First-principles data

compound  symmetry  method  remark  result
ZrTlAl2  P4/mmm  LDA  -  unit-cell volume (Z = 1) 74.46 Å³; volume per atom 18.61 Å³
CuN3  I41/a  RPBE  -  unit-cell volume (32 atoms) 957.8 Å³
BiSbC3H6Te2Cl2  Pm, No. 6  rev-vdW-DF2  -  unit-cell volume (Z = 2) 550.5 Å³
Nb3Mo  C2/m  GGA-PBEsol  -  unit-cell volume 135.2 Å³; number of atoms in the cell 8
HfSn3O8  P-4m2, No. 115  PET-OMat-S+D3(BJ) (machine-learned potential)  -  unit-cell volume (Z = 1) 138.4 Å³
Ni3Pt  R-3m, No. 166  EAM (force field)  -  unit-cell volume (hexagonal axes) 141.5 Å³; number of formula units Z 3
Y2Sc2GaN5  C2/m, No. 12  r²SCAN  -  unit-cell volume 250.0 Å³; number of formula units Z 2; volume per atom 12.50 Å³
GeSiO3  R-3, No. 148  rev-vdW-DF2  -  unit-cell volume (hexagonal axes, Z = 6) 371.0 Å³; volume per atom 12.37 Å³
ScOBr  P4/nmm, No. 129  GGA-PBEsol  -  unit-cell volume (6 atoms) 109.8 Å³; volume per atom 18.31 Å³
MgP4  P21/c, No. 14  PET-MAD-S 1.6 (machine-learned potential)  -  unit-cell volume (10 atoms) 197.8 Å³
ordered Ba0.5Sr0.5ZrO3  Amm2, No. 38  GGA-PBEsol  -  unit-cell volume 287.8 Å³; number of atoms in the cell 20; volume per atom 14.39 Å³
Ga3As3Te4Se2  P-1, No. 2  LDA  -  unit-cell volume (12 atoms) 282.8 Å³
CoB2O4  C2/c, No. 15  HISS  not the ground state  unit-cell volume 219.0 Å³; number of atoms in the cell 28
ZnBi2Se4  R-3m  PET-OMAD-S+D3(BJ) (machine-learned potential)  -  unit-cell volume (hexagonal axes, 21 atoms) 498.9 Å³
TaNb5N6  P-62m, No. 189  GGA-PBEsol  -  unit-cell volume 125.3 Å³; number of formula units Z 1
Sc6O3N2  C2/m, No. 12  r²SCAN  -  unit-cell volume 270.0 Å³; number of formula units Z 2
Ta2W5  R-3m, No. 166  PET-OMAD-S (machine-learned potential)  -  unit-cell volume (hexagonal axes) 339.9 Å³; number of formula units Z 3
Ta5VCN5  P3m1, No. 156  r²SCAN  -  unit-cell volume (Z = 1) 126.5 Å³; volume per atom 10.54 Å³
MgO  -  LDA  -  unit-cell volume 72.14 Å³; number of formula units Z 4
Mn7PbO12  Im-3  PBE+U  -  unit-cell volume (Z = 2) 431.6 Å³
L10 NiFe  -  GGA-PBEsol  -  unit-cell volume (2 atoms) 21.53 Å³
ScCsMo2O8  P-3m1, No. 164  GGA-PBEsol  -  unit-cell volume 235.1 Å³; number of atoms in the cell 12
GaBPSb  R3m  GGA-PBE  -  unit-cell volume (hexagonal axes) 236.1 Å³; number of formula units Z 3
Nb3Ti4Mo  P4/mmm, No. 123  optB88-vdW  -  unit-cell volume 135.7 Å³; number of atoms in the cell 8